{"compound": "TlInS2", "space_group": "R3m", "method": "DFT-r2SCAN", "elastic stiffness constant C13 [GPa]": 29.91, "elastic stiffness constant C33 [GPa]": 91.75, "elastic stiffness constant C44 [GPa]": 21.01, "VRH Poisson's ratio": 0.297, "longitudinal wave velocity of the polycrystalline aggregate [km s⁻¹]": 3.591, "transverse acoustic velocity vT in polycrystalline form [km s⁻¹]": 1.931}
{"compound": "Ca2GaSbO6", "space_group": "P2_1/c", "method": "DFT-HSE06", "calculated direct band gap [eV]": 4.39, "bandgap calculated with spin–orbit coupling (SOC) [eV]": 4.28, "calculated minimum vertical band gap in the presence of SOC [eV]": 4.39}
{"compound": "CuNbO3F", "space_group": "P-1", "system": "at 600 K", "method": "DFT-r2SCAN", "κ_lat [W m⁻¹ K⁻¹]": 3.8, "κL (isotopically pure) [W m⁻¹ K⁻¹]": 3.8, "lattice thermal conductivity at a grain size of 100 nm [W m⁻¹ K⁻¹]": 3.2, "phononic thermal diffusivity [mm²/s]": 1.2, "isochoric heat capacity Cv [MJ/(m³ K)]": 3.07, "anharmonic phonon linewidth as a percentage of phonon frequency (weighted by heat capacity)": 4.5}
{"compound": "Ba2VO2F5", "space_group": "P-1", "method": "r2SCAN shifted to the HSE06 gap", "optical absorption edge at 1 μm⁻¹ (direct transitions only) [eV]": 5.57, "calculated absorption onset relative to the band gap [eV]": 0.46, "optical absorption edge at 10 μm⁻¹ (direct transitions only) [eV]": 5.73, "direct absorption coefficient at 589 nm [per μm]": 0.00, "limiting efficiency of a 0.5-micrometre-thick solar cell based on the direct absorption spectrum [%]": 0.0}